DFT results

## Mo$_2$WNb (space group Fm$\bar{3}$m)
PET-OMAD-S (machine-learned potential) results
longitudinal sound velocity v$_l$ (polycrystalline): 5.455 km s⁻¹
transverse elastic wave velocity in the polycrystal: 2.721 km s⁻¹
elastic Debye temperature θ$_D$: 361.7 K

## half-Heusler PdLuSb
PET-OMat-S (machine-learned potential) results
longitudinal sound velocity v$_l$ (polycrystalline): 3.995 km s⁻¹
transverse elastic wave velocity in the polycrystal: 2.200 km s⁻¹
elastic Debye temperature θ$_D$: 256.4 K

## pyrite-type RhTe$_2$
PET-OMAD-S (machine-learned potential) results
longitudinal sound velocity v$_l$ (polycrystalline): 4.367 km s⁻¹
transverse elastic wave velocity in the polycrystal: 2.292 km s⁻¹
elastic Debye temperature θ$_D$: 270.9 K

## MoTa$_2$CN$_2$ (space group Amm2)
DFT (PBEsol) results
longitudinal sound velocity v$_l$ (polycrystalline): 6.813 km s⁻¹
transverse elastic wave velocity in the polycrystal: 3.881 km s⁻¹
elastic Debye temperature θ$_D$: 574.4 K

## CsCl-type CsBr, under 8 GPa pressure
PET-OMAD-S (machine-learned potential) results
longitudinal sound velocity v$_l$ (polycrystalline): 3.711 km s⁻¹
transverse elastic wave velocity in the polycrystal: 1.972 km s⁻¹
elastic Debye temperature θ$_D$: 212.7 K
measured: CsBr (CsCl structure, Pm-3m) at ambient pressure: longitudinal speed of sound 2.464 km/s (polycrystal, derived from elastic constants and density, VRH average), transverse speed of sound 1.393 km/s (polycrystal, derived from elastic constants and density, VRH average); CsBr (Pm-3m) at ambient pressure: Debye temperature 148 K

## Mg$_4$Te$_3$Se (space group Cm)
DFT (PBEsol) results
longitudinal sound velocity v$_l$ (polycrystalline): 3.833 km s⁻¹
transverse elastic wave velocity in the polycrystal: 1.790 km s⁻¹
elastic Debye temperature θ$_D$: 190.1 K

## cubic BAs (space group F-43m), -1.2% biaxial strain in the (110) plane
DFT (PBEsol) results
longitudinal sound velocity v$_l$ (polycrystalline): 7.859 km s⁻¹
transverse elastic wave velocity in the polycrystal: 4.976 km s⁻¹
elastic Debye temperature θ$_D$: 686.4 K
measured: unstrained BAs (zincblende, F-43m): Debye temperature 800 K

## VTi$_2$B$_6$ (space group R$\bar{3}$m)
DFT-LDA results
longitudinal sound velocity v$_l$ (polycrystalline): 11.49 km s⁻¹
transverse elastic wave velocity in the polycrystal: 7.411 km s⁻¹
elastic Debye temperature θ$_D$: 1213 K

## Rb$_4$I$_3$Br (space group Pm$\bar{3}$m)
optB88-vdW results
longitudinal sound velocity v$_l$ (polycrystalline): 2.463 km s⁻¹
transverse elastic wave velocity in the polycrystal: 1.344 km s⁻¹
elastic Debye temperature θ$_D$: 123.2 K

## In$_4$P$_3$Bi (space group P$\bar{4}$3m)
PET-OMAD-S (machine-learned potential) results
longitudinal sound velocity v$_l$ (polycrystalline): 3.885 km s⁻¹
transverse elastic wave velocity in the polycrystal: 2.034 km s⁻¹
elastic Debye temperature θ$_D$: 222.7 K

## AlBN2 (space group P3m1), -1.2% biaxial strain in the (10-10) plane
DFT (PBEsol) results
longitudinal sound velocity v$_l$ (polycrystalline): 11.60 km s⁻¹
transverse elastic wave velocity in the polycrystal: 6.456 km s⁻¹
elastic Debye temperature θ$_D$: 1066 K

## B4 ZnO, +2.4% isotropic strain within the (0001) plane
DFT (PBEsol) results
longitudinal sound velocity v$_l$ (polycrystalline): 5.752 km s⁻¹
transverse elastic wave velocity in the polycrystal: 2.697 km s⁻¹
elastic Debye temperature θ$_D$: 394.3 K
measured: unstrained ZnO (P63mc): longitudinal speed of sound 6.4 km/s (300 K), transverse speed of sound 2.945 km/s (300 K); unstrained ZnO (wurtzite, P63mc): Debye temperature 416 K (calorimetric, low-temperature limit)